crystal, symmetry, system, method, result, measured
U4As3, I-43d, -, DFT (PBE), mass density 12.47 g/cm^3; energy above the lowest-energy combination of other phases 75 meV per atom; cohesive energy of the solid 5.41 eV atom⁻¹; total DOS at the Fermi energy 2.25 per eV per atom, -
TaS2Cl2, C2/m, -, r2SCAN+rVV10, mass density 4.88 g/cm^3; energy above the lowest-energy combination of other phases 25 meV per atom; cohesive energy of the solid 4.66 eV atom⁻¹, -
YPt4Ge12, Im-3, -, DFT (r2SCAN), mass density 8.99 g/cm^3; energy above the lowest-energy combination of other phases 57 meV per atom; cohesive energy of the solid 4.66 eV atom⁻¹; total DOS at the Fermi energy 0.52 per eV per atom, -
ThRhBi, F-43m, -, DFT (PBE), mass density 11.40 g/cm^3; cohesive energy of the solid 5.70 eV atom⁻¹, -
CoNbO4, C2/m, -, r2SCAN+U, mass density 5.08 g/cm^3, -
K2LiLuCl6, Fm-3m, -, r2SCAN+rVV10, mass density 3.06 g/cm^3; energy above the lowest-energy combination of other phases 22 meV per atom; cohesive energy of the solid 4.01 eV atom⁻¹, -
K2OsO2Br4, I4/mmm, -, DFT (PBE), mass density 3.89 g/cm^3; energy above the lowest-energy combination of other phases 8 meV per atom; cohesive energy of the solid 3.56 eV atom⁻¹, -
Ca6PtSn3, Immm, -, DFT (r2SCAN), mass density 4.43 g/cm^3; cohesive energy of the solid 3.50 eV atom⁻¹, -
FeCuBe2, P4/mmm, NM calculation, DFT (r2SCAN), mass density 6.27 g/cm^3; cohesive energy of the solid 4.00 eV atom⁻¹; total DOS at the Fermi energy 0.734 per eV per atom, -
K3Mn4O8, C2/m, -, DFT (r2SCAN), mass density 3.98 g/cm^3; cohesive energy of the solid 4.55 eV atom⁻¹, -
K2Lu2CuO5, P-3m1, -, r2SCAN+rVV10, mass density 6.67 g/cm^3; energy above the lowest-energy combination of other phases 77 meV per atom; cohesive energy of the solid 5.48 eV atom⁻¹; total DOS at the Fermi energy 0.24 per eV per atom, -
NiMnCr2O6, R3, -, r2SCAN+U, mass density 5.42 g/cm^3; energy above the lowest-energy combination of other phases 24 meV per atom, -
NbSBr, F-43m, -, r2SCAN+rVV10, mass density 5.05 g/cm^3; energy above the lowest-energy combination of other phases 19 meV per atom; cohesive energy of the solid 5.03 eV atom⁻¹, -
SrBiO2Cl, P4/mmm, -, r2SCAN+rVV10, mass density 6.18 g/cm^3; energy above the lowest-energy combination of other phases 100 meV per atom; cohesive energy of the solid 4.50 eV atom⁻¹, -
KNaO, P4/nmm, -, r2SCAN+U, mass density 2.67 g/cm^3; energy above the lowest-energy combination of other phases 2 meV per atom, -
SnICl, P2_1/c, -, rev-vdW-DF2, mass density 4.90 g/cm^3, -
NaMo3S3, P6_3/m, -, DFT (r2SCAN), mass density 4.96 g/cm^3; cohesive energy of the solid 4.69 eV atom⁻¹, -
cesium dichloroiodate (CsICl2), Pa-3, -, DFT (r2SCAN), mass density 3.39 g/cm^3; cohesive energy of the solid 2.45 eV atom⁻¹, CsICl2 (R-3m): density = 3.86 g/cm³
Na4Mn4P3N, C2/m, -, DFT (r2SCAN), mass density 3.22 g/cm^3; energy above the lowest-energy combination of other phases 43 meV per atom; cohesive energy of the solid 3.28 eV atom⁻¹, -
BiAl(BO3)2, R-3c, -, DFT (r2SCAN), mass density 5.75 g/cm^3; energy above the lowest-energy combination of other phases 12 meV per atom; cohesive energy of the solid 6.00 eV atom⁻¹, -
NaGeTaO5, C2/c, -, DFT (PBE), mass density 5.52 g/cm^3; energy above the lowest-energy combination of other phases -24 meV per atom; cohesive energy of the solid 5.85 eV atom⁻¹, -
CsBiSe2, R-3m, -, DFT (PBE), mass density 5.92 g/cm^3; energy above the lowest-energy combination of other phases -12 meV per atom; cohesive energy of the solid 2.90 eV atom⁻¹, -
tin dibromide (SnBr2), I4_1/amd, -, r2SCAN+rVV10, mass density 4.45 g/cm^3; energy above the lowest-energy combination of other phases 68 meV per atom; cohesive energy of the solid 2.91 eV atom⁻¹, "SnBr2 (Pnma): density = 4.92 g/cm³, cohesive energy = 2.71 eV per atom (heats of formation)"
RbMnCl4, P2/c, -, r2SCAN+U, mass density 2.62 g/cm^3; energy above the lowest-energy combination of other phases 66 meV per atom, -